First-principles data

Crystal  Symmetry  Theory  Unit cell volume (Z = 1) [Å³]
CdSnO₂  P4mm, no. 99  PBEsol+D3  64.79